{"formula": "TaNbC2 (tantalum niobium carbide)", "sg": "R-3m", "case": "(10-14)-oriented surface", "xc": "r2SCAN", "adsorption energy of whole NH3 in r2SCAN [eV]": -0.86}
{"formula": "Ca3VAs3", "sg": "Pnma", "case": "(001) surface", "xc": "r2SCAN", "adsorption energy of whole NH3 in r2SCAN [eV]": -0.88}